Calculated properties

| Crystal | Space group | Functional | Result |
|---|---|---|---|
| rhombohedral NaLiTa$_{2}$O$_{6}$ | #146 | DFT-LDA | unit cell volume (hexagonal axes) 328.1 Å³; number of formula units Z 3 |
| orthorhombic germanium(IV) oxide (GeO$_{2}$) | #40 | DFT (PBEsol) | cell volume 392.7 Å³; number of atoms in the cell 24 |
| hexagonal CsLi$_{2}$W$_{3}$O$_{9}$ | #191 | r2SCAN meta-GGA | cell volume 192.4 Å³; number of atoms in the cell 15 |
| trigonal Zn$_{4}$S$_{3}$Se | #156 | PET-OMat-S (machine-learned potential) | unit cell volume 336.5 Å³; number of formula units Z 2 |